{"formula": "perovskite SrIrO₃", "xc": "r2SCAN", "Cv (T = 50 K) [J/(mol K)]": 20.5, "Cv (T = 100 K) [J/(mol K)]": 50.5, "Cv (T = 200 K) [J/(mol K)]": 85.5, "Cv (T = 298 K) [J/(mol K)]": 102.5, "Cv (T = 600 K) [J/(mol K)]": 118.0, "Cv (T = 1000 K) [J/(mol K)]": 122.0}